Computed values

- monoclinic Zr₉Pb₂Sn₂C₆ (space group C2/m): r2SCAN total magnetic moment per formula unit 0.00 μB
- Rb2MnI4 (space group P21/m): r2SCAN+U (remark: the magnetic order is undecided) magnetic moment 0.00 μB/formula unit
- tetragonal BiMnO₃ (space group P4mm): LDA total spin moment 3.96 μB per formula unit
- SrCuF4 (space group Pnma): r2SCAN+rVV10 total magnetization per formula unit 0.00 μB
- double perovskite Ba₂MnMoO₆: HSE06 total magnetic moment 0.00 μB/formula unit
- orthorhombic TaPt (space group Pmma): PBEsol magnetic moment 0.00 μB/formula unit
- Ag3ScZrTe5 (space group C2/m): r2SCAN+rVV10 magnetic moment per formula unit 0.00 μB
- rhombohedral Tb₁₂P₃Se₁₀ (space group R3): r2SCAN (remark: 4f moments left out) magnetic moment 0.00 μB per formula unit
- SmIrSi3 (space group I4mm): r2SCAN (remark: 4f moments left out) total magnetization per formula unit 0.00 μB
- monoclinic LaTe₂ (space group P2₁/c): r2SCAN+rVV10 total spin moment 0.00 μB/formula unit
- tetragonal Ni₆GaTe₂ (space group I4mm): r2SCAN magnetic moment per formula unit 0.00 μB
- SnIr2Se2S (space group Pm): r2SCAN+rVV10 total spin moment per formula unit 0.00 μB
- cubic Ba₂AlTaO₆ (space group Fm3̄m): HSE06 net moment per formula unit 0.00 μB
- tetragonal RaNbO₂N (space group P4/mmm): r2SCAN+rVV10 total magnetic moment per formula unit 0.00 μB
- cubic LiPd₃In₄ (space group Im3̄m): r2SCAN total spin moment per formula unit 0.00 μB
- triclinic KCdGeAs₂ (space group P1̄): r2SCAN+rVV10 total spin moment 0.00 μB/formula unit
- CaNiO2 (space group P4/mmm): SCAN (remark: another spin order may be lower) net magnetic moment 0.50 μB per formula unit
- orthorhombic KBa₅SiAsO₂ (space group Pmn2₁): r2SCAN+rVV10 magnetic moment 0.00 μB/formula unit
- SiTeS (space group C2/m): HSE06 total magnetization per formula unit 0.00 μB
- monoclinic Nb₃V₇O₂₀ (space group Cm): r2SCAN (remark: the magnetic order is undecided) magnetic moment per formula unit 10.00 μB
- trigonal Ti₅Pt₂AuC₄ (space group P3̄m1): r2SCAN total magnetic moment 0.00 μB/formula unit
- rhombohedral Co₈ZnCdSi₆ (space group R3): PBEsol (remark: another spin order may be lower) net moment per formula unit 3.07 μB
- Ba2FeRuO6 (space group Fm-3m): PBEsol+U (remark: other calculations of this phase find no net moment) total spin moment 7.25 μB per formula unit
- NbNi2 (space group Immm): revTPSS net magnetic moment 0.00 μB per formula unit